Simulation summary

compound, symmetry, method, remark, result
trigonal LaTaSiO6, P312, DFT (r2SCAN), -, total magnetic moment per formula unit 0.00 μB
orthorhombic Na4Mn2O5, Fddd, r²SCAN+U, -, magnetic moment 0.00 μB per formula unit
CoNiCu, C2, AM05, another spin order may be lower, magnetic moment per formula unit 2.16 μB
6H-perovskite Ba3LuRu2O9, -, DFT (r2SCAN), -, total spin moment 0.00 μB per formula unit
monoclinic GdBi2O4(IO3), Cm, r²SCAN+rVV10, -, net magnetic moment 0.00 μB per formula unit
monoclinic CeFe10Si2, C2/m, DFT (r2SCAN), -, total spin moment 23.7 μB per formula unit
cubic KLaFeBiO6, F-43m, DFT-PBEsol, another spin order may be lower, magnetic moment 2.91 μB/formula unit
monoclinic LiTi2O4, C2/m, DFT (r2SCAN), -, total spin moment 0.00 μB per formula unit
alpha-Cu3V2O8, P-1, DFT (r2SCAN), -, total spin moment 0.00 μB per formula unit
IrAsTe, P213, r²SCAN+rVV10, -, magnetic moment 0.00 μB per formula unit
orthorhombic ZnAlSbTe, Pmn21, hybrid DFT (HSE06), -, magnetic moment 0.00 μB per formula unit
orthorhombic Sr2ErRh2, Immm, DFT (r2SCAN), 4f moments left out, total spin moment 0.00 μB per formula unit
cubic KIrO3, Pm-3m, DFT (r2SCAN), -, net moment 1.9 μB/formula unit
TiVO4, Pmma, r²SCAN+rVV10, -, total magnetic moment per formula unit 1.00 μB
rhombohedral NaCuZnF6, R-3, DFT (r2SCAN), -, total magnetic moment 0.00 μB/formula unit
tetragonal MgFeGaO4, P4122, DFT (r2SCAN), -, total magnetic moment 0.00 μB per formula unit